{"formula": "Sr2Al(CO3)F5", "sg": "P21/c", "xc": "r²SCAN", "average volume of strontium atoms by Bader partitioning [Å^3]": 16.4, "average volume of aluminum atoms by Bader partitioning [Å^3]": 3.0, "average volume of carbon atoms by Bader partitioning [Å^3]": 3.2, "average volume of oxygen atoms by Bader partitioning [Å^3]": 15.0, "average volume of fluorine atoms by Bader partitioning [Å^3]": 14.0}
{"formula": "AlHf2N MAX phase", "sg": "P63/mmc", "xc": "r²SCAN", "average volume of hafnium atoms by Bader partitioning [Å^3]": 14.4, "average volume of aluminum atoms by Bader partitioning [Å^3]": 21.9, "average volume of nitrogen atoms by Bader partitioning [Å^3]": 11.7}
{"formula": "Au4Ca2Ga3Sn", "sg": "P-4m2", "xc": "r²SCAN", "average volume of calcium atoms by Bader partitioning [Å^3]": 14.8, "average volume of gold atoms by Bader partitioning [Å^3]": 27.3, "average volume of gallium atoms by Bader partitioning [Å^3]": 16.9, "average volume of tin atoms by Bader partitioning [Å^3]": 22.9}
{"formula": "CsKO3Pb", "sg": "Cmcm", "xc": "r²SCAN", "average volume of cesium atoms by Bader partitioning [Å^3]": 37.4, "average volume of potassium atoms by Bader partitioning [Å^3]": 19.1, "average volume of lead atoms by Bader partitioning [Å^3]": 16.7, "average volume of oxygen atoms by Bader partitioning [Å^3]": 18.1}
{"formula": "AlFe6V", "sg": "P4/mmm", "xc": "r²SCAN", "average volume of vanadium atoms by Bader partitioning [Å^3]": 10.1, "average volume of iron atoms by Bader partitioning [Å^3]": 13.2, "average volume of aluminum atoms by Bader partitioning [Å^3]": 7.8}
{"formula": "ErAgSn", "sg": "P63mc", "xc": "r²SCAN", "average volume of erbium atoms by Bader partitioning [Å^3]": 17.4, "average volume of silver atoms by Bader partitioning [Å^3]": 23.4, "average volume of tin atoms by Bader partitioning [Å^3]": 28.8}
{"formula": "Rh2PdCu9", "sg": "P4/mmm", "xc": "r²SCAN", "average volume of rhodium atoms by Bader partitioning [Å^3]": 15.5, "average volume of palladium atoms by Bader partitioning [Å^3]": 15.5, "average volume of copper atoms by Bader partitioning [Å^3]": 11.1}
{"formula": "Nb3O5", "sg": "Cc", "xc": "r²SCAN", "average volume of niobium atoms by Bader partitioning [Å^3]": 10.9, "average volume of oxygen atoms by Bader partitioning [Å^3]": 12.4}
{"formula": "Br2I3Li2Na3", "sg": "I4/mmm", "xc": "r2SCAN+rVV10", "average volume of sodium atoms by Bader partitioning [Å^3]": 10.2, "average volume of lithium atoms by Bader partitioning [Å^3]": 3.9, "average volume of iodine atoms by Bader partitioning [Å^3]": 57.0, "average volume of bromine atoms by Bader partitioning [Å^3]": 43.4}
{"formula": "Li4SnTl3", "sg": "I4/mmm", "xc": "r²SCAN", "average volume of lithium atoms by Bader partitioning [Å^3]": 3.9, "average volume of thallium atoms by Bader partitioning [Å^3]": 36.5, "average volume of tin atoms by Bader partitioning [Å^3]": 40.1}
{"formula": "C17H18O3S", "sg": "P-1", "xc": "r2SCAN+rVV10", "average volume of carbon atoms by Bader partitioning [Å^3]": 10.2, "average volume of hydrogen atoms by Bader partitioning [Å^3]": 6.2, "average volume of oxygen atoms by Bader partitioning [Å^3]": 15.9, "average volume of sulfur atoms by Bader partitioning [Å^3]": 16.2}
{"formula": "Rb2TeS", "sg": "Pnma", "xc": "r2SCAN+rVV10", "average volume of rubidium atoms by Bader partitioning [Å^3]": 29.2, "average volume of tellurium atoms by Bader partitioning [Å^3]": 50.1, "average volume of sulfur atoms by Bader partitioning [Å^3]": 33.7}
{"formula": "BaF6PdSr", "sg": "Aea2", "xc": "r²SCAN", "average volume of barium atoms by Bader partitioning [Å^3]": 23.5, "average volume of strontium atoms by Bader partitioning [Å^3]": 17.0, "average volume of palladium atoms by Bader partitioning [Å^3]": 18.1, "average volume of fluorine atoms by Bader partitioning [Å^3]": 15.2}
{"formula": "FeNiSi2Y", "sg": "I-4m2", "xc": "r²SCAN", "average volume of yttrium atoms by Bader partitioning [Å^3]": 14.5, "average volume of iron atoms by Bader partitioning [Å^3]": 13.7, "average volume of nickel atoms by Bader partitioning [Å^3]": 14.2, "average volume of silicon atoms by Bader partitioning [Å^3]": 16.5}
{"formula": "Mg15ZnO16", "sg": "P4/mmm", "xc": "r²SCAN", "average volume of magnesium atoms by Bader partitioning [Å^3]": 4.5, "average volume of zinc atoms by Bader partitioning [Å^3]": 8.5, "average volume of oxygen atoms by Bader partitioning [Å^3]": 13.9}
{"formula": "C16H22N8O", "sg": "C2", "xc": "r2SCAN+rVV10", "average volume of carbon atoms by Bader partitioning [Å^3]": 9.6, "average volume of hydrogen atoms by Bader partitioning [Å^3]": 5.8, "average volume of oxygen atoms by Bader partitioning [Å^3]": 20.1, "average volume of nitrogen atoms by Bader partitioning [Å^3]": 14.1}
{"formula": "IrScZn", "sg": "P-62m", "xc": "r²SCAN", "average volume of scandium atoms by Bader partitioning [Å^3]": 10.3, "average volume of iridium atoms by Bader partitioning [Å^3]": 24.3, "average volume of zinc atoms by Bader partitioning [Å^3]": 14.4}
{"formula": "CoCuNi", "sg": "P3m1", "xc": "r²SCAN", "average volume of cobalt atoms by Bader partitioning [Å^3]": 10.8, "average volume of nickel atoms by Bader partitioning [Å^3]": 11.0, "average volume of copper atoms by Bader partitioning [Å^3]": 11.0}
{"formula": "As2CsO8Sb", "sg": "P-3", "xc": "r²SCAN", "average volume of cesium atoms by Bader partitioning [Å^3]": 38.1, "average volume of antimony atoms by Bader partitioning [Å^3]": 8.6, "average volume of arsenic atoms by Bader partitioning [Å^3]": 8.0, "average volume of oxygen atoms by Bader partitioning [Å^3]": 16.5}
{"formula": "PdY2Zn2", "sg": "C2/m", "xc": "r²SCAN", "average volume of yttrium atoms by Bader partitioning [Å^3]": 17.5, "average volume of palladium atoms by Bader partitioning [Å^3]": 25.3, "average volume of zinc atoms by Bader partitioning [Å^3]": 22.8}
{"formula": "C9H13ClCuN2O3", "sg": "P21", "xc": "r2SCAN+rVV10", "average volume of nitrogen atoms by Bader partitioning [Å^3]": 12.4, "average volume of hydrogen atoms by Bader partitioning [Å^3]": 5.1, "average volume of copper atoms by Bader partitioning [Å^3]": 11.4, "average volume of carbon atoms by Bader partitioning [Å^3]": 9.1, "average volume of oxygen atoms by Bader partitioning [Å^3]": 16.0, "average volume of chlorine atoms by Bader partitioning [Å^3]": 31.9}
{"formula": "LiBa3IrO6", "sg": "C2/c", "xc": "r²SCAN", "average volume of lithium atoms by Bader partitioning [Å^3]": 3.6, "average volume of barium atoms by Bader partitioning [Å^3]": 23.0, "average volume of iridium atoms by Bader partitioning [Å^3]": 11.2, "average volume of oxygen atoms by Bader partitioning [Å^3]": 14.5}
{"formula": "Ni3InAs", "sg": "Pbcm", "xc": "r²SCAN", "average volume of nickel atoms by Bader partitioning [Å^3]": 11.6, "average volume of indium atoms by Bader partitioning [Å^3]": 18.0, "average volume of arsenic atoms by Bader partitioning [Å^3]": 15.5}
{"formula": "NbSc6Te2", "sg": "P-62m", "xc": "r²SCAN", "average volume of scandium atoms by Bader partitioning [Å^3]": 14.6, "average volume of niobium atoms by Bader partitioning [Å^3]": 45.2, "average volume of tellurium atoms by Bader partitioning [Å^3]": 38.8}